DFT results

rhombohedral MoS2(0001) with a hexagonal Ta3AlC2(0001) overlayer
functional: r²SCAN+rVV10
shortest nearest-neighbor distance across the interface: 2.49 Å
interface dipole barrier: 0.18 eV

TiCoAl2 [R-3m], (11-20) surface, 8.3 Å film
functional: PBEsol
net magnetization: 0.30 μB/atom

BaY2O2 [I4/mmm]
functional: r²SCAN+rVV10
density ρ: 4.01 g/cm^3
E_hull (compound itself excluded from the hull): 85 meV/atom
cohesion energy: 5.85 eV per atom
total DOS at the Fermi energy: 0.49 per eV per atom

ZrAu2Zn2 [Cmcm]
functional: r2SCAN
L* value: 78
CIELAB a*: -1
b* value: 5
CIE 1976 a,b chroma: 5

PbSn3Br8 [R-3m]
functional: HSE06
calculated minimum vertical gap between the valence and conduction bands: 2.82 eV
calculated E_g (with SOC): 2.55 eV
calculated SOC-corrected minimum direct gap: 2.64 eV

SmRu3B2 [P6/mmm]
functional: r2SCAN
G: 110 GPa
modulus of elasticity in tension: 286 GPa
Poisson's ratio ν: 0.30
density ρ: 9.93 g/cm^3
bulk modulus under hydrostatic loading: 233 GPa
universal anisotropy factor A_U: 0.06

Rb4PdO4 [C2/m]
functional: r2SCAN
⟨q_Bader⟩(Rb): 0.82 e
⟨q_Bader⟩(Pd): 1.09 e
⟨q_Bader⟩(O): -1.10 e

L10 MnGa [P4/mmm]
functional: PBEsol
current-weighted electron mean free path at room temperature: 8.7 nm
absolute spin polarisation of the current: 0.0 %

CaAgIn4 [Cmcm]
functional: r2SCAN
energy width ΔE of the hyperbolic window: 0.00 eV
average imaginary part of the interband relative permittivity (800–2500 nm): 66

corundum (Al2O3), Y(Al)-O(i) pair
functional: HSE06
spin magnetic moment in the +2 charge state: 2 Bohr magnetons
spin magnetic moment in the +1 charge state: 1 Bohr magnetons
spin magnetic moment in the 0 charge state: 0 Bohr magnetons

Na3NdSc2Te6 [C2/m], Sc vacancy
functional: HSE06
remark: 4f levels left out
trap level E_t − E_v (3-/-): 0.60 eV
trap depth E_c − E_t (3-/-): 0.92 eV

BaYInBr6 [P-31c]
functional: r²SCAN+rVV10
unsigned quadrupole coupling constant (QCC) of Br: 66.5 MHz
Br NQR frequency ν_NQR (highest line): 38.1 MHz